Computed values

Calculations on Ni4Mg5Sc9 (P4/mmm) with r²SCAN yield a reflectance trough wavelength of 620 nm and a R at the reflectance dip of 49 %.

With r2SCAN+U, we obtain for FeAlW2O8 (P-1) a G of 102 GPa, an E of 266 GPa, a Poisson coefficient of 0.30, a crystallographic density Dx of 7.69 g cm⁻³, a hydrostatic bulk modulus of 222 GPa and a Ranganathan–Ostoja-Starzewski anisotropy index of 0.36.